Calculated properties

Calculations on Al$_{4}$Ca$_{3}$Si$_{2}$ (space group #12) with r²SCAN yield a distance to the convex hull of 41 meV/atom, an atomisation energy per atom of 3.70 eV/atom, a Fermi-level density of states of 0.31 per eV per atom, a bare Sommerfeld coefficient of 6.57 mJ/(mol K²) and a ρ$_{calc}$ of 2.25 g/cm³.
With r2SCAN+rVV10, we obtain for Bi$_{2}$Sn$_{6}$Sr (space group #12) a distance to the convex hull of 74 meV/atom, an atomisation energy per atom of 3.26 eV/atom, a Fermi-level density of states of 0.33 per eV per atom, a bare Sommerfeld coefficient of 6.93 mJ/(mol K²), a ρ$_{calc}$ of 7.39 g/cm³ and an E$_{form}$ (SOC) of -0.165 eV/atom.